1. V2CP MAX phase: r²SCAN volume of the conventional unit cell (8 atoms) 88.14 Å³
2. Al2PAs [P-4m2]: SevenNet-l3i5+D3(BJ) (machine-learned potential) volume of the conventional unit cell (8 atoms) 171.0 Å³
3. Mn1 Mo1 Nb1 W1 [F-43m]: r²SCAN volume of the conventional unit cell 239.4 Å³, number of formula units Z 4, volume per atom 14.96 Å³
4. HfMoN2 [P4/mmm]: GGA-PBEsol volume of the conventional unit cell 42.46 Å³, number of atoms in the cell 4